DFT results

When MnP-type IrSi (space group Pnma) is calculated with SevenNet-l3i5 (machine-learned potential), the unit cell volume (Z = 4) is 114.5 Å³.